Simulation summary

Crystal & Symmetry & Method & ρ × λ (worst axis) [×10⁻¹⁶ Ω m²] \\
\hline
Ta₂Nb₈Rh & C2/m, no. 12 & r2SCAN meta-GGA & 10.6 \\
CaScHf2N4 & Imma & r2SCAN meta-GGA & 19.5 \\